First-principles data

Q: What does HSE06 give for ordered GeSe0.25Te0.75 [Cm, No. 8]?
A: The shortest distance from Te to its first shell of neighbours is 2.781 Å and the longest distance from Te to its first shell of neighbours is 3.317 Å.